{"compound": "BaHf4Se8", "space_group": "R-3m, no. 166", "method": "r²SCAN", "cell volume (hexagonal axes) [Å³]": 1159, "number of atoms in the cell": 39}
{"compound": "Ba2AgAl", "space_group": "R3m", "method": "HISS", "cell volume (hexagonal axes) [Å³]": 525.9, "number of formula units Z": 3}
{"compound": "CaFeO2Cl", "space_group": "C2/m", "method": "r²SCAN", "cell volume (Z = 4) [Å³]": 323.2, "volume per atom [Å³]": 16.16}
{"compound": "Zr2TaTe6", "space_group": "C2/m", "method": "r²SCAN+rVV10", "cell volume [Å³]": 534.0, "number of formula units Z": 2}
{"compound": "chalcopyrite ZnSiAs2", "method": "GGA-PBEsol", "cell volume (16 atoms) [Å³]": 342.3}
{"compound": "Mn2HgSn", "space_group": "Pmmm, no. 47", "method": "MACE-MPA-0 (machine-learned potential)", "cell volume (4 atoms) [Å³]": 73.12}
{"compound": "zinc-blende GaAs", "space_group": "F-43m, no. 216", "method": "GGA-PBE", "cell volume (Z = 4) [Å³]": 191.9}
{"compound": "Ba2PI", "space_group": "R-3m, no. 166", "method": "r²SCAN", "cell volume (hexagonal axes) [Å³]": 489.6, "number of formula units Z": 3}
{"compound": "Ca4Au", "space_group": "Pm-3m", "method": "r²SCAN", "cell volume [Å³]": 194.1, "number of formula units Z": 1}
{"compound": "Zr6Nb2O17", "space_group": "C2", "method": "r²SCAN", "cell volume [Å³]": 1080, "number of atoms in the cell": 100}
{"compound": "Ti3BeB5", "space_group": "Amm2, no. 38", "method": "r²SCAN", "cell volume [Å³]": 159.7, "number of atoms in the cell": 18}
{"compound": "SrGe2", "space_group": "P-3m1", "method": "LDA", "cell volume [Å³]": 71.43, "number of atoms in the cell": 3, "volume per atom [Å³]": 23.81}
{"compound": "alpha-TiO", "space_group": "C2/m, no. 12", "method": "WC", "cell volume (20 atoms) [Å³]": 210.7, "volume per atom [Å³]": 10.54}
{"compound": "CdMgSSe", "space_group": "P-4m2", "method": "r²SCAN", "cell volume [Å³]": 205.5, "number of formula units Z": 2}
{"compound": "Ga3PAsSb", "space_group": "Imm2", "method": "r²SCAN", "cell volume [Å³]": 285.4, "number of formula units Z": 2}
{"compound": "Cr4AgZnSe8", "space_group": "F-43m, no. 216", "method": "LDA", "cell volume [Å³]": 1107, "number of formula units Z": 4, "volume per atom [Å³]": 19.77}